Rb2Gd4Cu4S9 (space group C2/m) by r²SCAN => heat capacity at constant volume (50 K) 162 J/(mol K), heat capacity at constant volume (100 K) 304 J/(mol K), heat capacity at constant volume (200 K) 414 J/(mol K), heat capacity at constant volume (298 K) 445 J/(mol K), heat capacity at constant volume (600 K) 466 J/(mol K), heat capacity at constant volume (1000 K) 471 J/(mol K)
Ca3Cu2Zn2As4 (space group P-3m1) by r²SCAN => heat capacity at constant volume (50 K) 84 J/(mol K), heat capacity at constant volume (100 K) 185 J/(mol K), heat capacity at constant volume (200 K) 246 J/(mol K), heat capacity at constant volume (298 K) 261 J/(mol K), heat capacity at constant volume (600 K) 271 J/(mol K), heat capacity at constant volume (1000 K) 273 J/(mol K)